Simulation summary

The (11-20) surface of MgLa2SnO6 (R-3) (5.7 Å film) was studied in HSE06, where its nearest-neighbor distance averaged over all atoms equals 2.055 Å, its film thickness measured between the outermost atomic centers equals 5.047 Å and its separation of the closest pair of atoms equals 1.958 Å. Within PBEsol, MoMnIrGe (F$\bar{4}$3m, No. 216) (uniaxially strained by +2% along [001], zero transverse strain) (remark: doubtful) is found to have a nearest-neighbor distance averaged over all atoms of 2.626 Å, a minimum first-shell distance around Ir of 2.626 Å and a longest Ir–X distance (X = first-shell neighbor) of 2.626 Å. TaRuIrAl (Pmmm, No. 47) (at the lattice parameters of TaRuIrCo) was studied in r2SCAN, where its nearest-neighbor distance averaged over all atoms equals 2.677 Å and its mean bond length between the Al site and its 12 nearest neighbours equals 2.693 Å. Within r2SCAN, the (100) face of RuCu$_{5}$ (C2/m, No. 12) (d$_{slab}$ = 7.7 Å) is found to have a nearest-neighbor distance averaged over all atoms of 2.476 Å, a film thickness measured between the outermost atomic centers of 6.233 Å and a separation of the closest pair of atoms of 2.452 Å. ZrTeS$_{2}$ (Pm, No. 6) ((001) plane strained biaxially by +3%, remaining dimensions unchanged) was studied in r2SCAN+D3(BJ), where its nearest-neighbor distance averaged over all atoms equals 2.483 Å, its minimum first-shell distance around S equals 2.059 Å and its longest S–X distance (X = first-shell neighbor) equals 3.303 Å. Within r2SCAN, the (110) face of NbRhAu (I4mm, No. 107) (d$_{slab}$ = 11.9 Å) is found to have a nearest-neighbor distance averaged over all atoms of 2.612 Å, a film thickness measured between the outermost atomic centers of 9.835 Å and a separation of the closest pair of atoms of 2.486 Å. BaMg$_{2}$As$_{2}$ (Fddd, No. 70) (at the lattice parameters of BaMg$_{2}$P$_{2}$) was studied in r2SCAN, where its nearest-neighbor distance averaged over all atoms equals 2.673 Å and its mean bond length between the As site and its 4 nearest neighbours equals 2.584 Å.